First-principles data

Within r2SCAN shifted to the HSE06 gap, Sr2PtH6 (space group Cmce) is found to have a refractive index along the a axis at 589 nm of 2.26, a refractive index for 589 nm light polarised parallel to the b-axis of 5.53 and a c-axis refractive index at 589 nm of 5.53.

LaCuZr2N4 (space group Cmcm) was studied in r2SCAN, where its band gap pressure coefficient equals -14.7 meV/GPa, its calculated volumetric deformation potential of the energy gap equals 2.91 eV, its calculated logarithmic volume derivative of the minimum direct bandgap equals 2.00 eV and its bulk modulus of elasticity equals 198 GPa.

Within r2SCAN+rVV10, ZnPdBr₆ (space group #12) is found to have a hole effective mass along the b axis of 1.0 m₀, a hole mass mh at 7 degrees from [101̄] of 1.3 m₀ and a hole mass mh at 20 degrees from [101] of 4.5 m₀.

W₂MoSe₂S₄ (space group #156) was studied in r2SCAN+rVV10, where its mean Bader basin volume V_Bader of W equals 13.3 Å3, its mean Bader basin volume V_Bader of Mo equals 12.6 Å3, its mean Bader basin volume V_Bader of Se equals 22.9 Å3 and its mean Bader basin volume V_Bader of S equals 22.6 Å3.

Within r2SCAN, Cd₂ZnS₃ (space group #44) (remark: signs depend on the cell's orientation) is found to have an electro-optical coefficient r42 of 2.86 pm/V, an electro-optical coefficient r51 of -2.82 pm/V, an electro-optical coefficient r23 of 2.80 pm/V, an electro-optical coefficient r13 of -2.57 pm/V and an electro-optical coefficient r33 of 0.13 pm/V.

Within r2SCAN, α-zinc metaphosphate is found to have a single-axis rms displacement u_rms (Zn, 0 K) of 0.043 Å, a single-axis rms displacement u_rms (P, 0 K) of 0.040 Å and a single-axis rms displacement u_rms (O, 0 K) of 0.058 Å.

Sr₂BN₂F (space group #62) was studied in an estimate of Ce³⁺'s light (r2SCAN+U ΔSCF and a learned potential's force constants, scaled to measurement), where its estimated Ce³⁺ 5d→4f emission energy equals 2.31 eV.

Within r2SCAN+rVV10, barium tartrate (space group #14) is found to have a hole effective mass along the b axis of 1.8 m₀, a mh* (⊥ ab plane) of 5.6 m₀ and a mh* along a of 16 m₀.

Within r2SCAN+rVV10 with HSE06 band edges, a V_S center in Mg₃Se₂S (space group #9) (optimal growth conditions for forming the defect) is found to have a ΔHf (EF = E_VBM + Eg/2) of 1.43 eV.

Ta₂FeRu₅B₂ (space group #127) was studied in r2SCAN, where its total magnetic moment per atom equals 0.0 μB per atom.

Within r2SCAN, Sr₃Ga₂N₄ (space group #15) (temperature: 600 K) is found to have a lattice thermal conductivity κL in the a direction of 2.2 W/m-K, a lattice contribution to the b-axis thermal conductivity of 2.1 W/m-K and a κL along c of 2.3 W/m-K.

Within PBEsol, YSc3Ru6Ni2 (space group R3m) is found to have a volume of 16 Å^3/atom.

Within r2SCAN, Cu2ZnGeTeS3 (space group Cm) is found to have a modulus of rigidity of 33.2 GPa, an E of 86.5 GPa, a negative ratio of transverse to axial strain of 0.30, a mass density of 4.96 g cm⁻³, a bulk modulus of elasticity of 72.9 GPa and a universal elastic anisotropy (AU) of 0.83.

Within r2SCAN, La₃InO₆ (space group #148) is found to have a volume of 17 Å^3/atom.

The (110) facet of Na₃LiTeO₅ (space group #2) was studied in band alignment in G0W0 (on r2SCAN's bands), where its IP (G0W0, most stable surface) equals 7.33 eV and its surface G0W0 electron affinity equals 1.70 eV.

Within r2SCAN, InZr₃N₂ (space group #194) is found to have a plasma frequency along the a axis of 2.7 eV and a plasma frequency ωp along c of 2.6 eV.